First-principles data

anisotropic Eliashberg theory in r²SCAN gives Zr<sub>2</sub>Mo<sub>2</sub>C<sub>3</sub> (zirconium molybdenum carbide) [C2/m, no. 12] (spin-orbit: if heavy) a superconducting temperature by anisotropic Eliashberg theory in r2SCAN, with any correction for spin-orbit coupling of 2.0 K.

r2SCAN gives the Fe-Co compound Fe<sub>3</sub>Co<sub>4</sub> [R-3m, no. 166] an interband ε2 (0.5 eV) of 56, an interband ε2 (0.75 eV) of 29, an interband ε2 (1 eV) of 18, an interband ε2 (1.25 eV) of 19, an interband ε2 (1.5 eV) of 20 and an interband ε2 (2 eV) of 17.